DFT results

According to DFT (PBE), trigonal Sn2GeS3 (space group No. 164) has a conventional cell volume (6 atoms) of 139.2 Å³.
According to r2SCAN meta-GGA, pyrite-type CdS2 has a cell volume (Z = 4) of 255.6 Å³ and a volume per atom of 21.30 Å³.
At the DFT (PBEsol) level, Cr8Ru (space group I4/mmm) shows a volume of the unit cell of 205.9 Å³ and a number of formula units Z of 2.
According to r²SCAN+D4, monoclinic Sb2AsSe (space group No. 8) has a cell volume of 209.2 Å³ and a number of atoms in the cell of 8.
According to PET-OMAD-S (machine-learned potential), orthorhombic SrHfO3 (space group No. 63) has a volume of the unit cell of 411.2 Å³ and a number of formula units Z of 4.
At the r2SCAN meta-GGA level, tetragonal TaZn2Al (space group No. 123) shows a unit cell volume (Z = 1) of 59.60 Å³.
At the r2SCAN meta-GGA level, ZrZnGe2 (space group P4/nmm) shows a cell volume V of 137.5 Å³, a number of formula units Z of 2 and a volume per atom of 17.19 Å³.
At the MACE-MPA-0 (machine-learned potential) level, hexagonal Na2AgNbO4 (space group No. 187) shows a unit-cell volume (8 atoms) of 116.3 Å³.
According to DFT (PBEsol), orthorhombic KAg3Cl6 (space group No. 65) has a conventional cell volume of 499.1 Å³ and a number of formula units Z of 2.
At the r²SCAN+rVV10 level, triclinic C14H15ClN4O (space group No. 2) shows a cell volume V of 667.1 Å³ and a number of atoms in the cell of 70.
At the DFT (PBE) level, O3-NaCoO2 shows a conventional cell volume (hexagonal axes) of 115.7 Å³, a number of atoms in the cell of 12 and a volume per atom of 9.645 Å³.
At the r²SCAN+D3(BJ)-ATM level, cubic RaZrO3 (space group No. 221) shows a volume of the conventional unit cell of 76.05 Å³ and a number of atoms in the cell of 5.
According to r2SCAN meta-GGA, hexagonal HfV6Sn6 (space group No. 191) has a conventional cell volume (13 atoms) of 233.0 Å³ and a volume per atom of 17.92 Å³.
According to PET-OMat-S (machine-learned potential), triclinic Mo3WO12 (space group No. 1) has a volume of the conventional unit cell of 224.0 Å³ and a number of atoms in the cell of 16.
According to PBE+D3, hexagonal Cu3PAs (space group No. 187) has a unit-cell volume (Z = 1) of 86.32 Å³ and a volume per atom of 17.26 Å³.
According to DFT (PBEsol), cubic NaBaAs (space group No. 216) has a cell volume V of 405.8 Å³, a number of formula units Z of 4 and a volume per atom of 33.81 Å³.
At the LAK level, rhombohedral Y2Ge (space group No. 166) shows a unit cell volume (hexagonal axes) of 282.0 Å³ and a number of atoms in the cell of 9.
At the DFT (PBE) level, orthorhombic tridymite (SiO2) (space group No. 20) shows a conventional cell volume (Z = 8) of 377.6 Å³.
At the r2SCAN meta-GGA level, tetragonal ThCuZnGe2 (space group No. 119) shows a unit cell volume (Z = 2) of 184.1 Å³ and a volume per atom of 18.41 Å³.
According to DFT (PBEsol), antifluorite Li2Se has a conventional cell volume (12 atoms) of 210.1 Å³.
At the HSE06 hybrid DFT level, hexagonal Sr2Ag6AlGa3 (space group No. 187) shows a cell volume V (12 atoms) of 254.2 Å³ and a volume per atom of 21.18 Å³.
According to r²SCAN+D4, In2Te5 (space group I4/m) has a unit cell volume (Z = 2) of 489.1 Å³.
At the r2SCAN meta-GGA level, triclinic CuNiGe2O6 (space group No. 2) shows a volume of the unit cell (Z = 1) of 108.2 Å³.
At the MS-PBEl level, orthorhombic LiGaSTe (space group No. 24) shows a volume of the conventional unit cell of 401.7 Å³ and a number of atoms in the cell of 16.